Simulation summary

## BaCaSi [P4/nmm, #129], gap: HSE06, wavelength: 365, period: 100, width: 30, height: 150
r2SCAN with the gap of HSE06, with independent particles results
index of refraction of the film at 365 nm: 2.55
film extinction coefficient at 365 nm: 2.53